Computed values

Cu2GeSSe2 [Cmc21] was studied in r2SCAN, where its mean atomic volume equals 20.4 Å^3/atom.
intermetallic Hf4Ir3Zn [I4/mmm, No. 139] was studied in r2SCAN, where its abs(CQ) for Zn equals 7.07 MHz and its highest nuclear quadrupole resonance frequency of zinc equals 2.12 MHz.
The 121Sb Mössbauer parameters of VSbS3 [Pnma, No. 62] was studied in r2SCAN+rVV10, where its chemical isomer shift of antimony with respect to InSb equals -5.49 mm/s, its Sb quadrupole interaction eQV_zz equals 10.51 mm/s, its zz component of the Sb electric-field-gradient tensor in its principal axis system equals -24.0 ×10²¹ V/m² and its EFG asymmetry (Sb) equals 0.26.
intermetallic RuGa3 [P42/mnm, No. 136] (T = 300 K) was studied in r2SCAN, where its median phonon MFP for thermal transport equals 55 nm, its median heat-carrier speed equals 2.5 km/s and its median heat-carrier lifetime equals 18 ps.
Within PBEsol, YZn3Ru2 [Cmmm] (on the lattice of YZn3Co2) is found to have a lowest optical phonon frequency at Γ (imaginary shown as negative) of 70.73 cm-1.
the thulium nickel phosphide Tm2Ni12P7 [P-6, No. 174] was studied in r2SCAN, where its mean Bader charge on thulium atoms equals 1.67 e, its mean Bader charge on nickel atoms equals 0.10 e and its mean Bader charge on phosphorus atoms equals -0.65 e.
the cesium manganese iodide Cs2MnI6 [Fm-3m, No. 225] was studied in HSEsol, where its net magnetization equals 0.33 μB/atom.
CB electrons in silica [I-42d, No. 122] was studied in r2SCAN with spin–orbit coupling, where its maximum S²σ/τ at 300 K equals 3.1 ×10¹⁰ W/(m K² s), its maximum S²σ/τ at 600 K equals 8.7 ×10¹⁰ W/(m K² s) and its maximum S²σ/τ at 900 K equals 16 ×10¹⁰ W/(m K² s).
Within r2SCAN+rVV10, the 121Sb Mössbauer parameters of magnesium hexafluoroantimonate [C2, No. 5] is found to have a chemical isomer shift of antimony with respect to InSb of 9.85 mm/s, a Sb quadrupole interaction eQV_zz of -2.58 mm/s, a zz component of the Sb electric-field-gradient tensor in its principal axis system of 5.88 ×10²¹ V/m² and an EFG asymmetry (Sb) of 0.22.
Within r2SCAN, PbFeO(BO3) [Pnma, No. 62] is found to have a rigidity modulus μ of the isotropic aggregate of 35.3 GPa, an isotropic modulus of elasticity E of 90.3 GPa, a Poisson's ratio (polycrystalline average) of 0.280, an elastic constant C11 of 60.3 GPa, an elastic constant C12 of 39.7 GPa and an elastic constant C13 of 68.0 GPa.
Within r2SCAN+rVV10 with HSE06 band edges, Cmc21 SrBi2Ta2O9(100) on I-42d MgGeP2(001) is found to have an Ev(film) - Ev(substrate) of -2.11 eV and an Ec(film) - Ec(substrate) of -0.46 eV.
Within r2SCAN, PdCuGe [C2/m] is found to have an ωp of 4.98 eV, a r.m.s. Fermi speed of 7.62 ×10⁵ m/s, a bulk resistivity × electron mean free path of 15.8 ×10⁻¹⁶ Ω m², a minimum plasma energy ħω_p of 4.45 eV, a largest principal plasma frequency of 5.61 eV and a figure of merit ρλ along the optimal transport axis of 12.5 ×10⁻¹⁶ Ω m².